Computed values

[r²SCAN] Ga6As4PSb (P1): unit cell volume (Z = 1) = 282.3 Å³
[r2SCAN+rVV10] BaCl6Tl4 (P4/mmm, tetragonal): unit cell volume = 317.0 Å³, number of formula units Z = 1
[r²SCAN] K2O32Ta15 (P-1, triclinic): unit cell volume = 628.2 Å³, number of formula units Z = 1
[PET-OMat-S (machine-learned potential)] Zn2STe (P-4m2): unit cell volume (4 atoms) = 98.73 Å³
[HSE] La2TaNbO2N4 (Pmn21): unit cell volume (20 atoms) = 265.6 Å³
[MACE-MPA-0 (machine-learned potential)] Ni3Ru4 (I4/mmm, tetragonal): unit cell volume (14 atoms) = 179.6 Å³
[BEEF-vdW] CdS4Yb2 thiospinel: unit cell volume (Z = 8) = 1454 Å³
[LDA] alpha-BiI (C2/m, monoclinic): unit cell volume = 1214 Å³, number of formula units Z = 16
[GGA-PBEsol] RbNaMgO2 (C2/c): unit cell volume = 316.8 Å³, number of formula units Z = 4
[GGA-PBEsol] BaHfO6SrTi (Pmmm, orthorhombic): unit cell volume (10 atoms) = 131.3 Å³
[rMS-RPBEl] Al3NbPt2 (P4/mmm, tetragonal): unit cell volume = 91.08 Å³, number of formula units Z = 1
[r²SCAN] Al4HfIr5 (P4/mmm, tetragonal): unit cell volume = 141.6 Å³, number of formula units Z = 1
[HSE] FeY (P63/mmc, hexagonal): unit cell volume (4 atoms) = 80.00 Å³, volume per atom = 20.00 Å³
[r²SCAN] C2GaSeTi4 (P-6m2, hexagonal): unit cell volume = 108.4 Å³, number of formula units Z = 1
[GGA-PBE] C2TaY (R-3m, rhombohedral): unit cell volume (hexagonal axes, Z = 3) = 157.8 Å³, volume per atom = 13.15 Å³
[r2SCAN+U] Au2Mn2O5 (P2/m, monoclinic): unit cell volume = 216.2 Å³, number of atoms in the cell = 18